First-principles data

| Compound | Space group | Case | Method | Result |
|---|---|---|---|---|
| Si2O3NH | #160 | - | DFT-HSE06 | calculated direct gap E_g^dir 6.60 eV |
| Ca3HfRh4 | P4/mmm | - | DFT-r2SCAN | σ_abs/V for a small spherical nanoparticle in water at λ = 400–700 nm 30 μm²/μm³; σ_abs/V for a small spherical nanoparticle in water at λ = 700–1350 nm 5.7 μm²/μm³ |
| La4Ni3Ir | #25 | - | DFT-r2SCAN | avg. Bader charge (La) 1.22 e; avg. Bader charge (Ni) -1.07 e; avg. Bader charge (Ir) -1.66 e |
| W2Mo2Se3Te5 | #156 | - | HSE06@PBE | calculated lowest direct band-gap energy E_dir 1.204 eV |
| CsAuF3 | #12 | - | DFT-r2SCAN | mean atomic volume 20.9 Å3/atom |
| SrMg3(P2O7)2 | #14 | - | DFT-HSE06 | calculated direct gap E_g^dir 7.31 eV; calculated band gap with SOC 7.31 eV |
| KZrSe2F | #11 | - | r2SCAN+rVV10 shifted to the HSE06 gap | calculated energy difference ΔE (absorption onset minus band gap) 0.25 eV; direct absorption onset at α = 10 μm⁻¹ 2.27 eV; linear absorption coefficient (direct transitions, 589 nm) 0.082 per μm; limiting efficiency of a 0.5-micrometre-thick solar cell based on the direct absorption spectrum 16.9 % |
| C18H10Cl8CuF4N2S2 | #2 | - | r2SCAN+rVV10 | n(N 2p) per atom summed over filled states 3.6; occupied N 2p band centre relative to the VBM -5.59 eV; n(H 1s) per atom summed over filled states 0.7; occupied H 1s band centre relative to the VBM -6.60 eV; n(Cu 3d) per atom summed over filled states 9.3; occupied Cu 3d band centre relative to the VBM -2.47 eV |
| BaCd2Al | Cmcm | - | DFT-r2SCAN | density of states within about 0.2 eV of the Fermi energy 0.557 states/eV per atom |
| Cu2MgSiSeS3 | #8 | - | r2SCAN shifted to the HSE06 gap | static refractive index n(0) 2.44; high-frequency dielectric constant 5.95; real part of the complex refractive index at 589 nm 2.58; long-wavelength birefringence 0.082; birefringence Δn at 589 nm 0.105; direct absorption onset at α = 1 μm⁻¹ 2.81 eV |
| V4Cr | I4/m | - | DFT-r2SCAN | lowest zone-center optical phonon frequency (negative if imaginary) 198.8 cm-1 |
| FePd6Ag3 | #11 | - | DFT-r2SCAN | shortest Fe–Pd bond length 2.60 Å; nearest-neighbour Pd–Pd distance 2.68 Å; shortest Pd–Ag bond length 2.77 Å |
| Au6In2Ga | #164 | - | DFT-r2SCAN | principal component of the electric field gradient at the indium site 22.6 ×10²¹ V/m²; η of the EFG at In 0.00; magnitude of C_Q(In) 422 MHz; highest NQR transition frequency for In 70.3 MHz; principal component of the electric field gradient at the gallium site -12.0 ×10²¹ V/m²; η of the EFG at Ga 0.00 |
| NdMnB4 | #55 | - | DFT-r2SCAN | E_form -0.52 eV/atom |
| NiPt2Zn | I4/mmm | - | DFT-r2SCAN | unsigned on-site spin magnetic moment (Ni, w/ SOC) 1.03 Bohr magnetons; unsigned on-site spin magnetic moment (Pt, w/ SOC) 0.20 Bohr magnetons; net spin magnetisation including spin-orbit coupling 1.35 μB per formula unit |
| Hf2Zn3 | Cmcm | - | PET-OMAD-S (machine-learned potential) | mean atomic volume 16.7 Å3/atom |
| CuAg3Cd2Ge2S4Se4 | #5 | - | PET-MAD-S 1.6 (machine-learned potential) | mean atomic volume 23.7 Å3/atom |
| Ni2Pt3 | P-1 | - | DFT-r2SCAN | compression modulus 226 GPa |
| CoFe2Se4 | Cm | - | DFT-r2SCAN | magnetic moment on the cobalt atom 1.29 Bohr magnetons |
| BaPdAsO6 | #149 | - | DFT-r2SCAN | interband ε_2 at 3 eV 3.8; interband ε_2 at 5 eV 2.6 |
| Sr2W2N5 | #12 | - | DFT-r2SCAN | B/G 2.16; longitudinal wave speed c_L 5.04 km s⁻¹; speed of sound (transverse waves) 2.70 km s⁻¹; Debye sound velocity v_D 3.01 km s⁻¹; θ_D 359 K; glass limit of κ_lat 0.93 W/mK |
| YSiTe3 | P-31m | sheet, 3 layers | LDA+SOC | E_vac − E_VBM 5.55 eV |
| Cs2K3IrO6 | C2/m | - | DFT-r2SCAN | net magnetization 0.00 μ_B/atom |
| Be2NiO3 | P-4m2 | - | DFT-r2SCAN | elastic shear modulus 113 GPa; E-modulus 289 GPa |